First-principles data

CsRbCuAs [No. 40] by r²SCAN+rVV10 → electric field gradient (EFG) V<sub>zz</sub> at arsenic nuclei 1.82 ×10²¹ V/m², As quadrupolar asymmetry parameter η<sub>Q</sub> 0.62, abs(C<sub>Q</sub>) for As 13.7 MHz, highest zero-field quadrupole resonance frequency of the As nuclei 7.27 MHz
delafossite CuTaN<sub>2</sub> by DFT (r2SCAN) → electric field gradient (EFG) V<sub>zz</sub> at copper nuclei -10.2 ×10²¹ V/m², Cu quadrupolar asymmetry parameter η<sub>Q</sub> 0.00, abs(C<sub>Q</sub>) for Cu 54.4 MHz, highest zero-field quadrupole resonance frequency of the Cu nuclei 27.2 MHz, electric field gradient (EFG) V<sub>zz</sub> at tantalum nuclei 14.1 ×10²¹ V/m², Ta quadrupolar asymmetry parameter η<sub>Q</sub> 0.00
SrSn(IO<sub>3</sub>)<sub>6</sub> [No. 148] by DFT (r2SCAN) → electric field gradient (EFG) V<sub>zz</sub> at iodine nuclei -59.8 ×10²¹ V/m², I quadrupolar asymmetry parameter η<sub>Q</sub> 0.48, abs(C<sub>Q</sub>) for I 994 MHz, highest zero-field quadrupole resonance frequency of the I nuclei 286 MHz
GaSeBr<sub>7</sub> [No. 7] by r²SCAN+rVV10 → electric field gradient (EFG) V<sub>zz</sub> at gallium nuclei -1.11 ×10²¹ V/m², Ga quadrupolar asymmetry parameter η<sub>Q</sub> 0.62, abs(C<sub>Q</sub>) for Ga 4.60 MHz, highest zero-field quadrupole resonance frequency of the Ga nuclei 2.45 MHz, electric field gradient (EFG) V<sub>zz</sub> at selenium nuclei -18.2 ×10²¹ V/m², Se quadrupolar asymmetry parameter η<sub>Q</sub> 0.26
KBiGa<sub>2</sub>I<sub>6</sub> [No. 146] by r²SCAN+rVV10 → electric field gradient (EFG) V<sub>zz</sub> at potassium nuclei 0.083 ×10²¹ V/m², K quadrupolar asymmetry parameter η<sub>Q</sub> 0.00, abs(C<sub>Q</sub>) for K 0.122 MHz, highest zero-field quadrupole resonance frequency of the K nuclei 0.061 MHz, electric field gradient (EFG) V<sub>zz</sub> at bismuth nuclei -0.61 ×10²¹ V/m², Bi quadrupolar asymmetry parameter η<sub>Q</sub> 0.00
U3Fe2Ge7 [Cmmm] by DFT (r2SCAN) → electric field gradient (EFG) V<sub>zz</sub> at iron nuclei 1.04 ×10²¹ V/m², Fe quadrupolar asymmetry parameter η<sub>Q</sub> 0.86
La<sub>3</sub>CuSn<sub>2</sub> [No. 62] by DFT (r2SCAN) → electric field gradient (EFG) V<sub>zz</sub> at copper nuclei 5.96 ×10²¹ V/m², Cu quadrupolar asymmetry parameter η<sub>Q</sub> 0.04, abs(C<sub>Q</sub>) for Cu 31.7 MHz, highest zero-field quadrupole resonance frequency of the Cu nuclei 15.9 MHz
Zr<sub>2</sub>NiAl [No. 2] by DFT (r2SCAN) → electric field gradient (EFG) V<sub>zz</sub> at nickel nuclei 4.08 ×10²¹ V/m², Ni quadrupolar asymmetry parameter η<sub>Q</sub> 0.82, abs(C<sub>Q</sub>) for Ni 16.0 MHz, highest zero-field quadrupole resonance frequency of the Ni nuclei 8.85 MHz, electric field gradient (EFG) V<sub>zz</sub> at aluminum nuclei -1.58 ×10²¹ V/m², Al quadrupolar asymmetry parameter η<sub>Q</sub> 0.04
CrSi [P213] by DFT (r2SCAN) → electric field gradient (EFG) V<sub>zz</sub> at chromium nuclei -2.18 ×10²¹ V/m², Cr quadrupolar asymmetry parameter η<sub>Q</sub> 0.52, abs(C<sub>Q</sub>) for Cr 7.91 MHz, highest zero-field quadrupole resonance frequency of the Cr nuclei 4.13 MHz, electric field gradient (EFG) V<sub>zz</sub> at silicon nuclei -3.46 ×10²¹ V/m², Si quadrupolar asymmetry parameter η<sub>Q</sub> 0.35
Y<sub>2</sub>Co<sub>2</sub>Sn [No. 65] by DFT (r2SCAN) → electric field gradient (EFG) V<sub>zz</sub> at tin nuclei -12.9 ×10²¹ V/m², Sn quadrupolar asymmetry parameter η<sub>Q</sub> 0.38
La<sub>3</sub>Ni<sub>2</sub>Sn<sub>7</sub> [No. 65] by DFT (r2SCAN) → electric field gradient (EFG) V<sub>zz</sub> at nickel nuclei -2.20 ×10²¹ V/m², Ni quadrupolar asymmetry parameter η<sub>Q</sub> 0.25, abs(C<sub>Q</sub>) for Ni 8.64 MHz, highest zero-field quadrupole resonance frequency of the Ni nuclei 4.36 MHz
C<sub>12</sub>H<sub>12</sub>CuN<sub>12</sub> [No. 15] by r²SCAN+rVV10 → electric field gradient (EFG) V<sub>zz</sub> at copper nuclei -6.65 ×10²¹ V/m², Cu quadrupolar asymmetry parameter η<sub>Q</sub> 0.89, abs(C<sub>Q</sub>) for Cu 35.4 MHz, highest zero-field quadrupole resonance frequency of the Cu nuclei 19.9 MHz
La2MgCoSn [P4/mmm] by DFT (r2SCAN) → electric field gradient (EFG) V<sub>zz</sub> at lanthanum nuclei 19.9 ×10²¹ V/m², La quadrupolar asymmetry parameter η<sub>Q</sub> 0.62, abs(C<sub>Q</sub>) for La 98.9 MHz, highest zero-field quadrupole resonance frequency of the La nuclei 20.3 MHz, electric field gradient (EFG) V<sub>zz</sub> at magnesium nuclei -4.14 ×10²¹ V/m², Mg quadrupolar asymmetry parameter η<sub>Q</sub> 0.00